{"formula": "orthorhombic RbKAlF5", "sg": "Pmmm, orthorhombic", "xc": "PBEsol", "electron band mass [m_e]": 0.59}
{"formula": "rhombohedral LaAgSe2", "sg": "R-3m, rhombohedral", "xc": "r²SCAN+rVV10", "electron band mass [m_e]": 1.10}
{"formula": "triclinic Ag2Zn2Mo3O12", "sg": "P1, triclinic", "xc": "r2SCAN", "electron band mass [m_e]": 4.60}
{"formula": "monoclinic RbKTl2Br4", "sg": "P2/m, monoclinic", "xc": "mBEEF", "electron band mass [m_e]": 0.51}
{"formula": "orthorhombic HCl (hydrogen chloride)", "sg": "Pnma, orthorhombic", "xc": "HSE06+D3", "electron band mass [m_e]": 0.49}
{"formula": "orthorhombic Cs3KRb2O6", "sg": "Imm2, orthorhombic", "case": "+2.4% (001) biaxial strain, out-of-plane dimension fixed", "xc": "r2SCAN", "electron band mass [m_e]": 0.64}
{"formula": "monoclinic SrCa5P4", "sg": "C2/m, monoclinic", "xc": "r²SCAN+rVV10", "electron band mass [m_e]": 0.75}
{"formula": "trigonal RbNaPH", "sg": "P3m1, trigonal", "xc": "r²SCAN+rVV10", "electron band mass [m_e]": 0.32}
{"formula": "trigonal CaCu2Se2", "sg": "P-3m1, trigonal", "xc": "HISS+SOC", "electron band mass [m_e]": 0.17}
{"formula": "tetragonal CsRb3Te2", "sg": "P-4m2, tetragonal", "xc": "WC", "electron band mass [m_e]": 0.31}
{"formula": "Ba2Ga2Al2Se5S3", "sg": "P1", "xc": "LDA", "electron band mass [m_e]": 0.35}
{"formula": "tetragonal Cs2PtCl4IBr", "sg": "I4mm, tetragonal", "xc": "PBEsol", "electron band mass [m_e]": 0.51}
{"formula": "LuCdPO", "sg": "R-3m", "xc": "PBEsol", "electron band mass [m_e]": 0.25}
{"formula": "Na2SrAl4Si4O16", "sg": "Iba2", "xc": "r2SCAN", "electron band mass [m_e]": 0.49}
{"formula": "monoclinic MgMnMo2O8", "sg": "P2, monoclinic", "case": "biaxial ε_∥ = -0.5%, (010) plane", "xc": "PBEsol", "remark": "doubtful", "electron band mass [m_e]": 1.81}
{"formula": "AgAlSnS4", "sg": "Imma", "xc": "r2SCAN", "electron band mass [m_e]": 0.25}
{"formula": "TaBr2F2", "sg": "Immm", "xc": "r²SCAN+rVV10", "electron band mass [m_e]": 4.10}
{"formula": "Al2CO", "sg": "P-4m2", "xc": "mTASK", "electron band mass [m_e]": 0.29}
{"formula": "tetragonal SmTb(PO4)2", "sg": "I-4m2, tetragonal", "xc": "r2SCAN", "electron band mass [m_e]": 1.80}
{"formula": "rhombohedral Mg4ZnTe5", "sg": "R3m, rhombohedral", "xc": "r²SCAN+D4", "electron band mass [m_e]": 0.19}
{"formula": "orthorhombic CaBeB14", "sg": "Imma, orthorhombic", "xc": "r2SCAN", "electron band mass [m_e]": 0.37}
{"formula": "C5H5N9", "sg": "P-1", "xc": "r²SCAN+rVV10", "electron band mass [m_e]": 3.60}
{"formula": "tetragonal LiZn2GaO4", "sg": "I-42m, tetragonal", "xc": "v2-sregTM", "electron band mass [m_e]": 0.28}
{"formula": "trigonal CsFe(SO4)2", "sg": "P-3m1, trigonal", "xc": "r²SCAN+U", "electron band mass [m_e]": 3.70}
{"formula": "KAg2PS4", "sg": "I-42m", "xc": "r2SCAN", "electron band mass [m_e]": 0.27}
{"formula": "Pb2HfTiO6", "sg": "P4/mmm", "xc": "WC", "remark": "doubtful", "electron band mass [m_e]": 0.75}
{"formula": "tetragonal SrBaTi2N4", "sg": "P4mm, tetragonal", "xc": "r2SCAN", "remark": "doubtful", "electron band mass [m_e]": 0.31}
{"formula": "Cs2MgPu2Se6", "sg": "C2/m", "xc": "r²SCAN+rVV10", "electron band mass [m_e]": 14.00}
{"formula": "trigonal ZrSn2S6", "sg": "P-31m, trigonal", "case": "2D form, 2 monolayers", "xc": "rVV10", "electron band mass [m_e]": 0.42}
{"formula": "orthorhombic ZrTiO4 (zirconium titanate)", "sg": "Pmmm, orthorhombic", "case": "uniaxial strain ε = -2.4% along [010]", "xc": "PBEsol", "remark": "doubtful", "electron band mass [m_e]": 0.92}
{"formula": "triclinic C22H14O", "sg": "P-1, triclinic", "xc": "r²SCAN+rVV10", "electron band mass [m_e]": 5.30}
{"formula": "trigonal CsSrInCl6", "sg": "P312, trigonal", "xc": "r2SCAN", "electron band mass [m_e]": 0.87}